According to DFT-r2SCAN, MoGaAl4 (Cmc21) has a resistivity × MFP, worst axis of 23.7 ×10⁻¹⁶ Ω m².